Calculated properties

## monoclinic tritin tetraoxide (P2₁/c)
r2SCAN+rVV10 results
hole effective mass (harmonic mean over directions): 2.459 m_0

## Pb7SnS6Se2 (P2/m)
DFT (r2SCAN) results
remark: doubtful
hole effective mass (harmonic mean over directions): 0.122 m_0

## orthorhombic Al₂PNbO₈ (Cmmm)
DFT (LDA) results
hole effective mass (harmonic mean over directions): 1.795 m_0

## monoclinic GaInBa₂O₅ (Cm), +0.5% isotropic strain within the (001) plane
SG4 results
hole effective mass (harmonic mean over directions): 4.089 m_0
E(ε) − E(0): 0.306 meV/atom
average in-plane stress (tensile positive): 0.752 GPa

## rhombohedral Al₅Ga₂P₇ (R3m), -2% [11-20] uniaxial strain
DFT (r2SCAN) results
hole effective mass (harmonic mean over directions): 0.356 m_0
E(ε) − E(0): 3.791 meV/atom
uniaxial stress σ (positive in tension): -2.951 GPa

## trigonal PbB₂S₃F₂ (P31m)
BEEF-vdW results
remark: doubtful
hole effective mass (harmonic mean over directions): 0.604 m_0

## monoclinic La₃NOS₂ (C2/m)
r2SCAN+D4 results
remark: doubtful
hole effective mass (harmonic mean over directions): 3.166 m_0

## Hg2Mg5S4Se3 (R3m)
DFT (r2SCAN) results
hole effective mass (harmonic mean over directions): 0.350 m_0

## trigonal V₂LiNaS₄ (P-3m1)
r2SCAN+D3(BJ) results
hole effective mass (harmonic mean over directions): 1.042 m_0

## monoclinic CdNa₂GeTe₂Se₂ (C2)
DFT (r2SCAN) results
hole effective mass (harmonic mean over directions): 1.467 m_0

## Ba2SrTi3O9 (Amm2), -4.5% biaxial strain in the (010) plane
DFT (PBEsol) results
hole effective mass (harmonic mean over directions): 1.134 m_0
E(ε) − E(0): 63.06 meV/atom
average in-plane stress (tensile positive): -19.60 GPa

## CaHfSiO5 (C2/c)
hybrid DFT (HSE06) results
remark: doubtful
hole effective mass (harmonic mean over directions): 1.343 m_0

## monoclinic CuNCO (P2₁/m), -0.75% isotropic strain within the (001) plane
HSE06+D3 results
remark: doubtful
hole effective mass (harmonic mean over directions): 1.654 m_0

## monoclinic RhIn₂Cu₃O₆ (C2/m)
DFT (LDA) results
hole effective mass (harmonic mean over directions): 1.097 m_0
formation energy referenced to the R-3m phases of CuRhO₂ and CuInO₂: -8.181 meV/atom

## gamma-tellurium(IV) oxide (P2₁2₁2₁), under uniaxial strain of +2% in the [001] direction, other dimensions fixed
rVV10 results
remark: doubtful: it relaxed to a cell whose proportions differ from the given one's by over 8%
hole effective mass (harmonic mean over directions): 3.038 m_0
E(ε) − E(0): 1.256 meV/atom
uniaxial stress σ (positive in tension): 1.216 GPa

## cubic NiFr₂F₆ (Fm-3m), +1.5% biaxial strain parallel to (001), zero out-of-plane strain
DFT (r2SCAN) results
hole effective mass (harmonic mean over directions): 3.183 m_0

## orthorhombic ordered Mg₀.₈Zn₀.₂O (Immm)
WC results
hole effective mass (harmonic mean over directions): 2.190 m_0
Voigt–Reuss–Hill shear modulus: 111.4 GPa
polycrystalline Young's modulus (Hill): 268.3 GPa
ν_H: 0.204
isotropic aggregate V_P: 8.439 km s⁻¹

## K3H3BrCl2I3 (P1)
DFT (LDA) results
remark: doubtful
hole effective mass (harmonic mean over directions): 1.275 m_0

## Ba2PdS (Imma)
DFT (r2SCAN) results
hole effective mass (harmonic mean over directions): 0.152 m_0
E − E(R-3m ordering): -7.538 meV/atom

## orthorhombic Cs₃SbO₄ (Imm2)
LDA+U results
remark: doubtful
hole effective mass (harmonic mean over directions): 3.823 m_0

## rhombohedral caesium dichlorobromide (R-3m)
MS2 results
hole effective mass (harmonic mean over directions): 2.954 m_0

## Lu2Ge2O7 (P43212)
DFT (r2SCAN) results
remark: doubtful
hole effective mass (harmonic mean over directions): 2.469 m_0

## monoclinic PbSnLi₂Se₃ (Cm)
optB88-vdW results
hole effective mass (harmonic mean over directions): 0.544 m_0
maximum phonon frequency at Γ (simulation cell): 372.4 cm^-1

## monoclinic PdCaO₃ (C2/m)
vdW-DF results
remark: doubtful
hole effective mass (harmonic mean over directions): 2.782 m_0